Calculated properties

Task: estimate the MS2 result for OS₆Sn₂Sr₂Zn (space group P-42₁m).
Answer: volume of the conventional unit cell (Z = 2) 599.3 Å³

Task: estimate the r2SCAN+rVV10 result for Re₂Se₃Te (space group P3m1).
Answer: volume of the conventional unit cell 131.8 Å³ and number of formula units Z 1

Task: estimate the LDA result for HfN₄Zr₃ (space group Pmmm).
Answer: volume of the conventional unit cell (8 atoms) 91.80 Å³ and volume per atom 11.47 Å³

Q: What does LDA give for As₄Se₃ (space group Pnma)?
A: The volume of the conventional unit cell is 696.9 Å³ and the number of atoms in the cell is 28.

Q: What does HISS give for TiFeO3 (space group Amm2)?
A: The volume of the conventional unit cell (Z = 2) is 116.8 Å³.

Q: What does GGA-PBEsol give for AlBP₂ (space group Pmc2₁)?
A: The volume of the conventional unit cell is 125.3 Å³ and the number of atoms in the cell is 8.

Q: What does r²SCAN give for Al₅As₄GaP₂ (space group C2)?
A: The volume of the conventional unit cell is 423.2 Å³, the number of atoms in the cell is 24 and the volume per atom is 17.63 Å³.

Q: What does HSE06 give for rock-salt MgSe (space group Fm-3m)?
A: The volume of the conventional unit cell is 162.4 Å³, the number of formula units Z is 4 and the volume per atom is 20.30 Å³.

Task: estimate the LDA result for N₂SiZn (space group P2₁/c).
Answer: volume of the conventional unit cell 169.1 Å³ and number of atoms in the cell 16

Q: What does PBE+D3(BJ) give for MgZnO2 (space group I41/amd)?
A: The volume of the conventional unit cell is 154.0 Å³ and the number of formula units Z is 4.

Q: What does r²SCAN give for ZnMn4S2Te3 (space group R3m)?
A: The volume of the conventional unit cell (hexagonal axes, 30 atoms) is 819.8 Å³ and the volume per atom is 27.33 Å³.

Task: estimate the r²SCAN result for RbNaOsO4 (space group I-4).
Answer: volume of the conventional unit cell 294.1 Å³, number of formula units Z 2 and volume per atom 21.01 Å³